Computed values

Formula & Symmetry & System & Method & Remark & Result \\
\hline
Cu3Sb(PO4)4 & Pm & antimony-121 Mössbauer spectra & r²SCAN & - & isomer shift at Sb nuclei (InSb standard) 8.14 mm/s; e²qQ for Sb -5.38 mm/s; electric field gradient Vzz at Sb 12.3 ×10²¹ V/m²; η of the EFG at Sb 0.25 \\
Mn2VGe & P4/mmm & - & r²SCAN & - & magnetic polarization J 0.99 T; P(EF) 6 % \\
LaCrAsO & P4/nmm & - & r²SCAN & - & 11 component of the elastic stiffness tensor in Voigt notation 127 GPa; 12 component of the elastic stiffness tensor in Voigt notation 54.7 GPa; 13 component of the elastic stiffness tensor in Voigt notation 64.0 GPa; 33 component of the elastic stiffness tensor in Voigt notation 93.2 GPa; 44 component of the elastic stiffness tensor in Voigt notation 43.9 GPa; 66 component of the elastic stiffness tensor in Voigt notation 54.0 GPa \\
EuO(NO3) & Aem2 & - & r2SCAN+rVV10 & - & energy above the ground-state hull 0.0 meV/atom; cohesive energy 4.70 eV atom⁻¹; crystallographic density Dx 5.13 g/cm3 \\
Sr2Ca2Bi2Se & I4/mmm & holes in the valence band & HSE06 + spin-orbit coupling & - & max. power factor/τ (T = 600 K) 10 ×10¹⁰ W/(m K² s) \\
Cu(H3PO4)2(H2PO4)2 & P-1 & - & r2SCAN+U+rVV10 & - & magnetic moment 0.00 μB/atom \\
PuSI & Pmmn & - & r2SCAN+rVV10 & - & shortest Pu–S distance 2.76 angstrom; shortest Pu–I distance 3.11 angstrom \\
Sc2MnAlC & P4/mmm & - & r²SCAN & - & ΔHf -0.54 eV atom⁻¹ \\
CrNi9In2 & P4/mmm & - & r²SCAN & - & mean atomic volume 12.0 Å³ per atom \\
BaCuAs & P6_3/mmc & holes in the valence band & HSE06 + spin-orbit coupling & - & 600 K Seebeck coefficient when doped to 1e+18 carriers per cubic centimeter 40 uV/K; 600 K Seebeck coefficient when doped to 1e+19 carriers per cubic centimeter 130 uV/K; 600 K Seebeck coefficient when doped to 1e+20 carriers per cubic centimeter 118 uV/K \\
Mn5Ge & P-3m1 & - & r²SCAN & - & ΔHf 0.07 eV atom⁻¹ \\
Si5C2Ge3 & R3m & at 4 GPa & PBEsol & without LO-TO splitting & highest Γ-point phonon frequency 731 cm^-1 \\
Yb2Au2Pb & P4/mbm & As(Pb) defect, 1 in 6 & r²SCAN & - & unit cell dimension a 8.066 angstrom; lattice constant c 3.666 angstrom; average distance from the dopant site to its 14 nearest neighbors 3.380 angstrom; relative change in volume per atom -1.192 % \\
Zr16ZnAl3C13S7 & P3m1 & no spin & r²SCAN & - & crystallographic density Dx 5.54 g/cm3; cohesive energy 6.69 eV atom⁻¹; density of states at the Fermi level 0.164 per eV per atom \\
Ag2SiAs2 & I-42d & - & r²SCAN & - & energy above the ground-state hull 56 meV/atom; cohesive energy 3.24 eV atom⁻¹; crystallographic density Dx 6.35 g/cm3 \\
K2RaF4 & I41/amd & - & r²SCAN & - & theoretical band gap Eg 6.29 eV \\
Sc3In2Al2N7 & R-3m & +2% biaxial strain in the (0001) plane & PET-OMat-S (machine-learned potential) & - & lowest optical phonon frequency at Γ (imaginary shown as negative) 69.32 cm^-1 \\
V3Mn2Ga2 & R-3m & - & r²SCAN & - & slope of ln(magnetic moment) vs. ln(volume) 1.73; hydrostatic bulk modulus 116 GPa \\
CuIn2Se3Cl & Cm & - & r²SCAN & - & theoretical Kane energy EP of the lowest direct interband transition 1.45 eV \\
Pt3Ni4Cu & I4/mmm & - & rVV10 & - & ΔHf -0.05 eV atom⁻¹ \\
Ta3IrRu3Al & I4mm & - & r²SCAN & doubtful: the cell and its end members may not have kept one structure & enthalpy of mixing ΔH_mix from the P4/mmm end members Ta3Ru4Al and Ta3Ir4Al 30.67 meV/atom \\
Ba2ZnZrS5 & Cmc2_1 & - & r2SCAN + spin-orbit coupling & The undoped crystal's own electrons and holes change the coefficient by 10 μV/K or more up to 10¹⁸ per cm³ at 900 K, and the second set's often at heavier doping and lower temperature too. Those values hang on the gap, and on giving electrons and holes the same relaxation time. r2SCAN usually makes a gap too narrow. HSE06 gives these bands a gap of 1.78 eV & ni at 600 K 8.9e+14 per cm³; ni at 900 K 9.9e+16 per cm³ \\
La3ScSe6 & Cmc2_1 & - & HSE06 & - & theoretical band gap Eg 2.74 eV \\
TiRuC & P-62m & - & r²SCAN & - & average Bader volume of Ti 8.5 Å3; average Bader volume of Ru 14.1 Å3; average Bader volume of C 10.4 Å3 \\
Hf3O3N2 & Cmcm & Cl(O) defect, site 8f at 0 0.04 0.12 & r2SCAN with HSE06 band edges & - & number of unpaired electrons (q = +1) 0.00; number of unpaired electrons (q = 0) 1; number of unpaired electrons (q = -1) 0.00 \\
Hf6InSn & P4/mmm & - & r²SCAN & - & ε2^inter(0.5 eV) 73; ε2^inter(0.75 eV) 51; ε2^inter(1 eV) 51; ε2^inter(1.25 eV) 42; ε2^inter(1.5 eV) 33; ε2^inter(2 eV) 17 \\
bismuth disulfide & C2/m & - & r2SCAN shifted to the HSE06 gap + spin-orbit coupling & - & static index of refraction (electronic only) 3.63; ion-clamped dielectric constant 13.2; refractive index at 589 nm 4.53; optical anisotropy Δn in the long-wavelength limit 0.579; birefringence (λ = 589 nm) 1.216; direct optical absorption onset E_onset at 1 μm⁻¹ 1.40 eV \\
YFe2GeSi & I4mm & - & r²SCAN & - & magnetic polarization J 0.74 T; P(EF) 11 % \\
Cs6Lu8O12(O2)3 & P-1 & gap: HSE06, wavelength: 589, thickness: 500 & r2SCAN with independent particles and HSE06's gap, at 589 nm & - & index of refraction at λ = 589 nm (if hν is below the direct bandgap) 1.89; birefringence at 589 nm (if below the direct band gap) 0.065 \\
C7H4NiO2S7 & C2/c & at 2 GPa & DSH & - & theoretical band gap Eg 0.96 eV \\
lead hafnate & R3m & -1.5% biaxial strain in the (0001) plane & HSE06 & - & unit cell dimension a 5.744 angstrom; lattice constant c 7.334 angstrom; crystallographic density Dx 10.31 g/cm3; mean nearest-neighbour (NN) spacing 2.097 angstrom; d_min(Pb–first shell) 2.441 angstrom; longest Pb bond length in the first coordination shell 2.441 angstrom \\
InScB2N4 & I-42m & - & LDA & doubtful & orientationally averaged effective hole mass (harmonic average) 1.667 m₀ \\